Simulation summary

Within the study of adsorption in HSE06+D4 (starting from r2SCAN's structures), the cubic perovskite RbPaO3 (100) surface is found to have a CO adsorption energy (HSE06+D4) of -0.47 eV.